Task: estimate the r2SCAN+rVV10 result for CsUSe₂ (R3̄m).
Answer: average volume per atom 34 Å³ per atom

Task: estimate the r2SCAN with HSE06 band edges result for Sb on Ge's site in Be2Ge2AsP3 (C2) (in the growth that favours it most).
Answer: formation energy with the Fermi level at midgap 1.19 eV

Task: estimate the DFT-r2SCAN result for Sr2ScPt4Zn3 (C222).
Answer: cell length a 6.011 angstrom, lattice parameter b 6.014 angstrom and c 11.16 angstrom

Task: estimate the DFT-r2SCAN result for Ba₂GeSe (Cmcm).
Answer: net spin moment 0.0 Bohr magnetons per atom

Task: estimate the DFT-r2SCAN result for Pt4CuZn (P4/mmm).
Answer: platinum 5d density of states at the Fermi energy per eV per platinum atom 0.68, copper 3d density of states at the Fermi energy per eV per copper atom 0.42 and zinc 3d density of states at the Fermi energy per eV per zinc atom 0.013

Task: estimate the DFT-r2SCAN result for Gd(OH)Se (P2₁/m).
Answer: H 1s orbital occupancy per atom 0.3, VBM-referenced center of mass of the occupied H 1s partial DOS -7.30 eV, Se 4p orbital occupancy per atom 4.8 and VBM-referenced center of mass of the occupied Se 4p partial DOS -1.46 eV

Task: estimate the DFT-r2SCAN result for Sc₆Ge₂AsTe₃ (C2/m).
Answer: scandium 3d density of states at the Fermi energy per eV per scandium atom 0.40, germanium 4s density of states at the Fermi energy per eV per germanium atom 0.001, germanium 4p density of states at the Fermi energy per eV per germanium atom 0.061, arsenic 4s density of states at the Fermi energy per eV per arsenic atom 0.002, arsenic 4p density of states at the Fermi energy per eV per arsenic atom 0.035 and tellurium 5s density of states at the Fermi energy per eV per tellurium atom 0.001

Task: estimate the rev-vdW-DF2 result for AlBN₂ (Pmm2).
Answer: average volume per atom 11 Å³ per atom

Q: What does r2SCAN+U give for CsKUCl6 (P-31c)?
A: The distance to the convex hull is 29 meV per atom and the D_calc is 2.84 g/cm3.

Q: What does DFT-HSE06 give for C₁₄H₁₄N₂S₃ (P1̄)?
A: The calculated direct band gap is 2.92 eV and the calculated electronic band gap E_g with SOC included is 2.85 eV.

Task: estimate the DFT-HSE06 result for ZnPtF₆ (P3̄1c).
Answer: calculated direct band gap 4.35 eV, calculated electronic band gap E_g with SOC included 4.15 eV and calculated smallest same-k valence-to-conduction gap with SOC 4.24 eV

Q: What does DFT-r2SCAN give for Hf2CS (R3m)?
A: The interband contribution to ε_2 at 3 eV is 9.9 and the interband contribution to ε_2 at 5 eV is 9.7.